Calculated properties

As3In5S3 (Pmm2) by r2SCAN+rVV10 → cell volume 307.8 Å³, number of atoms in the cell 11, volume per atom 27.98 Å³
F2H2Si (C2/c) by r2SCAN+D3(BJ) (remark: doubtful) → cell volume (20 atoms) 243.4 Å³, volume per atom 12.17 Å³
AsNaO6W (Pna21) by r²SCAN → cell volume V (Z = 4) 447.1 Å³
Mn3VSe8 (manganese vanadium selenide) (P-3m1) by r2SCAN+rVV10 → unit-cell volume (Z = 1) 250.1 Å³
orthorhombic nickel germanide (Pnma) by PET-OMat-S (machine-learned potential) → cell volume (Z = 4) 109.1 Å³, volume per atom 13.64 Å³
RaSSrTe (R3m) by HSE → volume of the unit cell (hexagonal axes, 12 atoms) 439.0 Å³
intermetallic Ag2Cu7 (P-31m) by GGA-PBEsol → volume of the unit cell (9 atoms) 113.7 Å³
AlClLiN (R3m) by PBE+D3(BJ) → cell volume V (hexagonal axes) 143.1 Å³, number of atoms in the cell 12